DFT (r2SCAN) run on Al4CuPt2 (R-3m) finished: volume of the conventional unit cell (hexagonal axes) = 317.2 Å³, number of atoms in the cell = 21